Calculated properties

| Crystal | Space group | Functional | Remark | Result |
|---|---|---|---|---|
| ZnInAlTe$_{2}$Se$_{2}$ | P1, No. 1 | r2SCAN+rVV10 and r2SCAN | - | hole Fröhlich coupling constant 0.654; polaron binding energy for holes 18 meV; h⁺ polaron eff. mass 0.40 mₑ; mean longitudinal optical phonon energy 27 meV |
| cubic CdF$_{2}$ (111) contacted by body-centered tetragonal In (101) | - | r2SCAN+rVV10 with HSE06 band edges | this method failed a lab check: a barrier's change between two metals on one substrate | n-type Schottky barrier height 0.194 eV; p-type Schottky barrier height 5.03 eV |